First-principles data

Sc4SiC2Sb (space group P-6m2) by DFT-r2SCAN → Sb NQCC (absolute value) 481 MHz, highest-frequency Sb NQR line 144 MHz